Simulation summary

Formula, Space group, Method, Result
tetragonal Nb5Ge3, -, DFT-r2SCAN, unit cell volume 533.4 Å³; number of formula units Z 4; volume per atom 16.67 Å³
tetragonal ZnGa2GeN4, I-42m, r²SCAN+rVV10, unit cell volume (16 atoms) 181.1 Å³
trigonal Te, P3_221, rVV10, unit cell volume (9 atoms) 337.5 Å³
trigonal Y2InN3, P-3m1, DFT-r2SCAN, unit cell volume 83.62 Å³; number of formula units Z 1
tetragonal BaIr2P2, I4/mmm, PET-OMat-S (machine-learned potential), unit cell volume (Z = 2) 203.3 Å³; volume per atom 20.33 Å³
tetragonal LuNi2Si2, I4/mmm, DFT-HSE06, unit cell volume 143.5 Å³; number of atoms in the cell 10; volume per atom 14.35 Å³
orthorhombic RbOH·2H2O, Pmc2_1, r²SCAN+rVV10, unit cell volume (Z = 2) 187.4 Å³; volume per atom 10.41 Å³
tetragonal PdCuBe2, P4/mmm, DFT-r2SCAN, unit cell volume 41.64 Å³; number of atoms in the cell 4